Computed values

compound, space group, theory, remark, result
zinc vanadium oxide Zn₄V₂O₉, P3̄c1, DFT (r2SCAN), -, total magnetic moment 0.00 μB/formula unit
MgFe intermetallic, P6/mmm, DFT-PBEsol, -, net magnetic moment 0.00 μB/formula unit
YNiPt₂ intermetallic, P6₃/mmc, DFT (r2SCAN), -, magnetic moment 0.97 μB/formula unit
AlBe₄BN₂, R3̄m, DFT-PBE, -, magnetic moment per formula unit 0.00 μB
lead cobalt technetium oxide PbCoTc₂O₆, R3, r2SCAN+U, -, total magnetic moment 3.0 μB/formula unit
CoAg₂Ba₂O₂Se₂, I4/mmm, DFT-PBEsol, other calculations of this phase find no net moment, magnetic moment per formula unit 2.34 μB
MnSn₂ intermetallic, I4/mcm, DFT (r2SCAN), -, magnetic moment per formula unit 0.00 μB
hafnium tungsten oxide Hf₂WO₇, P2₁, r2SCAN+rVV10, -, total magnetic moment per formula unit 0.00 μB